Se6 Ti1 Zr2 in R-3 by DFT (LDA) -> cell volume V (hexagonal axes) 610.2 Å³, number of atoms in the cell 27, volume per atom 22.60 Å³
Ag1 La1 Mg1 Si2 in F222 by hybrid DFT (HSE06) -> cell volume V 407.3 Å³, number of atoms in the cell 20, volume per atom 20.37 Å³
Al1 As6 Ga2 In3 in P3m1 by GFN1-xTB (tight binding) -> unit cell volume (12 atoms) 298.4 Å³
Cl4 K2 Mg1 in I4/mmm by DFT (r2SCAN) -> conventional cell volume 380.4 Å³, number of formula units Z 2
Ca2 Mg1 O6 Rh1 in R-3 by PET-OMat-S (machine-learned potential) (remark: not the ground state) -> unit-cell volume (hexagonal axes, 30 atoms) 354.2 Å³
F5 Mn1 Na1 in C2/m by r2SCAN+U -> unit cell volume (14 atoms) 188.4 Å³, volume per atom 13.46 Å³
In2Al5As6Sb in R3m by DFT-PBEsol -> unit cell volume (hexagonal axes) 1057 Å³, number of atoms in the cell 42
Mo in Im-3m by EAM (force field) -> unit cell volume 31.26 Å³, number of atoms in the cell 2, volume per atom 15.63 Å³
S1 Se7 Ta4 in Cm by HSE06+D3(BJ) -> cell volume V 483.6 Å³, number of formula units Z 2, volume per atom 20.15 Å³
C1 Sc1 Sn1 Zr1 in P-3m1 by DFT (r2SCAN) -> unit cell volume (8 atoms) 145.4 Å³, volume per atom 18.17 Å³
B8 Ni2 Ru18 Ti9 in P4/mbm by DFT (r2SCAN) -> unit cell volume 909.5 Å³, number of atoms in the cell 74, volume per atom 12.29 Å³
O2 Pt3 S2 in P4_232 by DFT (r2SCAN) -> cell volume V (Z = 2) 229.5 Å³
B1 V2 in I4/mcm by DFT-PBEsol -> cell volume V 123.4 Å³, number of formula units Z 4
Ga1 Na1 S2 in I-42d by DFT-PBEsol -> cell volume 359.8 Å³, number of formula units Z 4, volume per atom 22.49 Å³
In2 Ru1 in P4/mmm by DFT-PBEsol -> unit cell volume (3 atoms) 62.15 Å³
Y3Sc4Ir4 in Immm by DFT (r2SCAN) -> unit cell volume (Z = 2) 470.1 Å³
Ge5 Yb3 in P-62m by DFT (r2SCAN) -> unit cell volume (Z = 1) 171.1 Å³, volume per atom 21.39 Å³
L12 Pt3Pb in Pm-3m by sX-LDA -> unit-cell volume (4 atoms) 66.15 Å³, volume per atom 16.54 Å³
Ge17 Se2 in P-4m2 by r2SCAN+rVV10 -> unit cell volume (Z = 1) 442.9 Å³
Al3 Pd4 Zn1 in R-3m by DFT (r2SCAN) -> conventional cell volume (hexagonal axes) 339.4 Å³, number of atoms in the cell 24
I2 Pb3 S2 in C2/m by DFT (r2SCAN) -> unit cell volume (14 atoms) 500.5 Å³
Cd5GeCl12 in C2/m by r2SCAN+rVV10 -> cell volume V 892.8 Å³, number of atoms in the cell 36, volume per atom 24.80 Å³
LaPtCu4 in F-43m by vdW-DF3-opt1 -> cell volume V 360.8 Å³, number of atoms in the cell 24
ordered Cs0.5Rb0.5AuTeSe2 in C2 by DFT (r2SCAN) -> cell volume 685.5 Å³, number of atoms in the cell 20
Cu6 Ti1 W1 in Pmm2 by EAM (force field) -> volume of the unit cell 106.3 Å³, number of formula units Z 1, volume per atom 13.29 Å³
Ir2 Pd1 Si2 in P4/mbm by DFT (r2SCAN) -> cell volume (Z = 2) 136.7 Å³
Ru3 Ta1 in Pm-3m by DFT (r2SCAN) -> unit cell volume (Z = 1) 58.04 Å³
CoPtNi2 in P2/m by PET-OMat-S (machine-learned potential) -> volume of the unit cell 48.82 Å³, number of atoms in the cell 4
Al2 Co1 Cr1 O6 in R3 by DFT-PBE -> cell volume V (hexagonal axes) 270.9 Å³, number of atoms in the cell 30
Ge3 Sb1 Te5 Tl1 in Cm by r2SCAN+rVV10 -> unit-cell volume (20 atoms) 593.6 Å³
Al1 Co4 Si3 in Im-3m by DFT-PBEsol -> unit-cell volume 169.0 Å³, number of atoms in the cell 16
B20 iron monosilicide by SevenNet-l3i5 (machine-learned potential) -> unit cell volume 88.10 Å³, number of atoms in the cell 8